Within DFT-r2SCAN, SrGeTeS in Pmn21 is found to have a net spin moment of 0.00 μB/atom. Within DFT-r2SCAN, ScBiPo3 in C2/m is found to have a net spin moment of 0.00 μB/atom. Si2H5Cl in Cmc21 was studied in r2SCAN+D4, where its net spin moment equals 0.00 μB/atom. Within DFT-PBEsol, SrZnSb2 in P4/nmm is found to have a net spin moment of 0.00 μB/atom. D022 HfGa3 in I4/mmm was studied in DFT-r2SCAN, where its net spin moment equals 0.00 μB/atom. Within DFT-r2SCAN, Na7Fe2S6 in C2/m is found to have a net spin moment of 0.00 μB/atom. Within DFT-r2SCAN, BaSr2Ti2O7 in I4/mmm is found to have a net spin moment of 0.00 μB/atom. beta-MgMoO4 in C2/m was studied in DFT-r2SCAN, where its net spin moment equals 0.00 μB/atom. Within r2SCAN+rVV10, Sc7U2S10 in Pm is found to have a net spin moment of 0.00 μB/atom. Within DFT-r2SCAN, RbKO in Pnma is found to have a net spin moment of 0.00 μB/atom. GaNHF in P3m1 was studied in r2SCAN+rVV10, where its net spin moment equals 0.00 μB/atom. K2CrBr4F in P4/mmm was studied in r2SCAN+U, where its net spin moment equals 0.00 μB/atom. Within DFT-r2SCAN, LaPt2Ge2 in P21/c is found to have a net spin moment of 0.00 μB/atom. WSe2 in C2/m was studied in r2SCAN+rVV10, where its net spin moment equals 0.00 μB/atom. Within DFT-HSE06, Cd6PtO8 in Fm-3m is found to have a net spin moment of 0.00 μB/atom. Ta3Cr3BeP2 in P-62m was studied in DFT-r2SCAN, where its net spin moment equals 0.18 μB/atom.